Crystal, Space group, Theory, Remark, Result
InN, F-43m, r2SCAN+rVV10, -, magnetic moment 0.00 μB per formula unit
Mn4FeIr, P4/nmm, r²SCAN, -, total magnetic moment 5.95 μB/formula unit
CuAl2SiP3Se, Pmn21, r²SCAN, -, magnetic moment 0.00 μB/formula unit
monoclinic CaCu3(P2O7)2, "P2_1/c, monoclinic", r2SCAN+U, -, total magnetic moment 1.00 μB per formula unit
monoclinic RbNpTiO5, "C2/c, monoclinic", r²SCAN, -, magnetic moment 2.0 μB/formula unit
antiperovskite Nd3PbN, -, r²SCAN, 4f moments left out, magnetic moment 0.00 μB/formula unit
rhombohedral Zr2VAl3, "R-3m, rhombohedral", r²SCAN, -, total magnetic moment 0.00 μB/formula unit
monoclinic SbPO4, "P2_1/m, monoclinic", rev-vdW-DF2, -, total magnetic moment 0.00 μB per formula unit
tetragonal Sc5MnCu4, "P4/mmm, tetragonal", HISS, other calculations of this phase find no net moment, total spin moment 3.37 μB per formula unit
rhombohedral B2As4O9, "R3, rhombohedral", r2SCAN+rVV10, -, magnetic moment per formula unit 0.00 μB
hexagonal KB4N4, "P-6m2, hexagonal", r2SCAN+rVV10, -, magnetic moment 0.00 μB/formula unit
rhombohedral Ti3NbCN3, "R3m, rhombohedral", r²SCAN, -, magnetic moment 0.00 μB/formula unit
La4O5Cl2, R-3m, r2SCAN+D4, -, net moment 0.00 μB/formula unit
orthorhombic Mg2Mn4Fe5Ge9, "Cmm2, orthorhombic", r²SCAN, -, total spin moment per formula unit 5.99 μB
SrLaFe2O6, R32, HSE, -, magnetic moment 9.0 μB per formula unit
orthorhombic La3FeO5, "Pmmm, orthorhombic", r2SCAN+U, -, total magnetic moment per formula unit 0.00 μB
NbMo3, Fm-3m, r²SCAN, -, total spin moment per formula unit 0.00 μB
MnSiTe3, P-31m, r²SCAN, -, magnetic moment per formula unit 4.0 μB
orthorhombic Ru5Si3, "Cmmm, orthorhombic", r2SCAN-L, another spin order may be lower, magnetic moment 1.11 μB per formula unit
tetragonal VNi2Si2, "I4/mmm, tetragonal", LDA (VWN), another spin order may be lower, total magnetic moment 0.67 μB per formula unit
FeCoPdIr, Pmmm, revPBE, another spin order may be lower, magnetic moment 5.04 μB per formula unit
orthorhombic Fe4CoNi, "Amm2, orthorhombic", GGA-PBEsol, another spin order may be lower, net magnetic moment 13.02 μB/formula unit
hexagonal SrIr6B4, "P6/mmm, hexagonal", r²SCAN, -, magnetic moment per formula unit 0.00 μB
tetragonal Sr2MnReBi4, "I-4m2, tetragonal", DFT-LDA, another spin order may be lower, total magnetic moment per formula unit 2.66 μB
orthorhombic LiIr3O8, "Cmmm, orthorhombic", r²SCAN, -, magnetic moment 0.00 μB/formula unit
Cs2LiInCl6, R-3m, r2SCAN+rVV10, -, net moment per formula unit 0.00 μB
trigonal TaCrSiC3, "P3m1, trigonal", HSE, another spin order may be lower, magnetic moment 2.76 μB per formula unit
orthorhombic BaSiH2, "Pnma, orthorhombic", GGA-PBEsol, -, net magnetic moment 0.00 μB/formula unit
monoclinic WB2O6, "Cm, monoclinic", r2SCAN+rVV10, -, magnetic moment 0.00 μB/formula unit
tetragonal Mo3Mn2, "P4/mmm, tetragonal", BEEF-vdW, another spin order may be lower, total magnetic moment 1.93 μB/formula unit
Mg17Cd22Sb5N6, P4/mmm, r²SCAN, -, magnetic moment 0.00 μB/formula unit
pyrite-type PtSb2, -, r2SCAN+rVV10, -, total magnetic moment 0.00 μB per formula unit